First-principles data

formula & space group & functional & result \\
\hline
MgZnSe$_2$ & R3m & SevenNet-0 (machine-learned potential) & unit cell volume (hexagonal axes) 606.9 Å³; number of formula units Z 6 \\
GeSi$_5$ & P-3m1 & GFN1-xTB (tight binding) & unit cell volume (12 atoms) 268.5 Å³ \\
La2Ni3CuSb4 & P-4m2 & r2SCAN & unit cell volume (Z = 1) 205.3 Å³ \\
CaTi$_2$Nb$_4$N$_{10}$ & Cm & r2SCAN & unit cell volume 413.8 Å³; number of formula units Z 2; volume per atom 12.17 Å³ \\